DFT results

| compound | space group | case | functional | result |
|---|---|---|---|---|
| InAl4P4As | R3m | - | PET-MAD-S 1.6+D3(BJ) (machine-learned potential) | lowest zone-centre optic mode frequency (negative when imaginary) 49.55 cm⁻¹; mean κ_lat (T = 300 K) 36.52 W m⁻¹ K⁻¹; basal-plane (⊥ c) lattice thermal conductivity at T = 300 K 46.76 W m⁻¹ K⁻¹; lattice thermal conductivity in the c direction at 300 K 16.04 W m⁻¹ K⁻¹; κl,avg (300 K, no isotope scattering) 36.57 W m⁻¹ K⁻¹ |
| HfO2 (hafnium dioxide) | P-3m1 | - | r2SCAN+D3(BJ) | lowest zone-centre optic mode frequency (negative when imaginary) 280.9 cm⁻¹ |
| CrB-type NbB | Cmcm | +1.6% biaxial strain in the (001) plane | optB88-vdW | lowest zone-centre optic mode frequency (negative when imaginary) 199.9 cm⁻¹ |
| Be3MgSeTe3 | R3m | -2.4% uniaxial strain along [0001] | HSE06 | lowest zone-centre optic mode frequency (negative when imaginary) 37.15 cm⁻¹ |
| CsRb2P | Fm-3m | - | SG4 | lowest zone-centre optic mode frequency (negative when imaginary) 57.71 cm⁻¹; signed birefringence (nε − nω) 0.000 |
| TiTa2Nb2 | C2/m | - | PBEsol | lowest zone-centre optic mode frequency (negative when imaginary) 80.81 cm⁻¹ |
| Al2Se3 | Cc | -1% biaxial strain in the (001) plane | PBEsol | lowest zone-centre optic mode frequency (negative when imaginary) 48.53 cm⁻¹; orientationally averaged electronic relative permittivity εr,∞ 6.449; static refractive index n(0) averaged over directions 2.540 |
| Ag2SrGeCl6 | R3 | - | r2SCAN | lowest zone-centre optic mode frequency (negative when imaginary) 34.13 cm⁻¹; orientationally averaged electronic relative permittivity εr,∞ 3.651; static refractive index n(0) averaged over directions 1.911; signed birefringence (nε − nω) -0.035 |